DFT results

Calculations on hexagonal Zr5CuIn3 [P-62m] with GGA-PBEsol yield a magnetic moment of 0.00 μB/formula unit.

Calculations on triclinic FeVAs2O8F2 [P-1] with r²SCAN (remark: another spin order may be lower) yield a magnetic moment of 5.00 μB/formula unit.

With r²SCAN, we obtain for tetragonal TiSnO3 [I4/m] a total magnetic moment of 0.00 μB/formula unit.

Calculations on tetragonal Hf2TiRh [P4/mmm] with r²SCAN yield a total magnetic moment per formula unit of 0.00 μB.

Calculations on cubic TaVRuAl [F-43m] with r²SCAN yield a total spin moment of 2.99 μB/formula unit.

With r²SCAN, we obtain for rhombohedral SrIrF6 [R-3] (remark: doubtful: it relaxed to a cell whose proportions differ from the given one's by over 8%) a magnetic moment per formula unit of 1.00 μB.

Calculations on rhombohedral Mn2NiAuSb2 [R3m] with RPBE yield a magnetic moment of 8.94 μB/formula unit.

With AM05, we obtain for orthorhombic Co6NiPd [Pmm2] (remark: another spin order may be lower) a net moment of 10.54 μB per formula unit.

With r²SCAN, we obtain for Sr2Pd12P7 [P-3] a magnetic moment of 0.00 μB/formula unit.

With GGA-PBE, we obtain for cubic Ta6SnSb [Pm-3] a magnetic moment of 0.00 μB per formula unit.

With PBEsol+SOC, we obtain for trigonal SrRuFeO6 [P312] (remark: other calculations of this phase find no net moment) a total spin moment of 3.90 μB per formula unit.

Calculations on orthorhombic BaCoF4 [Cmc2_1] with r2SCAN+rVV10 (remark: in its own antiferromagnetic order) yield a magnetic moment of 0.00 μB per formula unit.

Calculations on orthorhombic CdMnS2 [Pmn2_1] with GGA-PBEsol (remark: another spin order may be lower) yield a magnetic moment of 5.00 μB/formula unit.

Calculations on tetragonal Zr4Fe4Ge7 [I4/mmm] with r²SCAN yield a net magnetic moment of 0.00 μB per formula unit.

With GGA-PBE, we obtain for monoclinic MnPbS2 [C2/m] a total magnetic moment of 0.00 μB per formula unit.

With r²SCAN, we obtain for triclinic Fe4As5Te3 [P1] a magnetic moment of 0.00 μB/formula unit.

With r2SCAN+rVV10, we obtain for monoclinic FePdSb4 [P2_1/c] a total spin moment of 0.00 μB/formula unit.

Calculations on CuAl2O4 [Fd-3m] with r²SCAN (remark: in its own antiferromagnetic order) yield a net moment per formula unit of 0.00 μB.

With r²SCAN, we obtain for tetragonal Sc4ZrCu5 [P4/mmm] a net moment per formula unit of 0.00 μB.

With r²SCAN, we obtain for tetragonal MnAg2SnTe4 [I-42m] (remark: other calculations of this phase find no net moment) a total magnetic moment per formula unit of 4.99 μB.

Calculations on tetragonal Zn2AsI [I-42d] with r2SCAN+rVV10 yield a magnetic moment of 0.00 μB per formula unit.

Calculations on triclinic Be2(BO3)(OH)·H2O [P1] with r2SCAN+rVV10 yield a total spin moment of 0.00 μB per formula unit.

Calculations on Ca2Co4Ge3P [P4mm] with GGA-PBEsol (remark: the magnetic order is undecided) yield a total magnetic moment of 0.4 μB per formula unit.

Calculations on orthorhombic La2Au [Cmcm] with r²SCAN yield a magnetic moment of 0.00 μB per formula unit.

With r²SCAN, we obtain for alpha-manganese monoarsenide a magnetic moment per formula unit of 3.7 μB.

Calculations on orthorhombic Zn2SeS [Pna2_1] with r²SCAN yield a total spin moment of 0.00 μB per formula unit.

Calculations on cubic VMnFeAl [F-43m] with r²SCAN yield a magnetic moment of 4.1 μB per formula unit.

With r²SCAN, we obtain for rhombohedral LiBa3VO6 [R-3c] a net magnetic moment of 0.00 μB/formula unit.

Calculations on orthorhombic Pt6Ni5Si [Cmmm] with r²SCAN (remark: another spin order may be lower) yield a net magnetic moment of 5.54 μB per formula unit.

With r2SCAN+rVV10, we obtain for BiNbO3(O2) [P21/c] a total spin moment of 0.00 μB per formula unit.

With GGA-PBE, we obtain for Na2LiTl2 [I4/mmm] a magnetic moment of 0.00 μB per formula unit.

Calculations on monoclinic Au2MnSiO4 [Pc] with PBE+U (remark: another spin order may be lower) yield a magnetic moment of 5.00 μB/formula unit.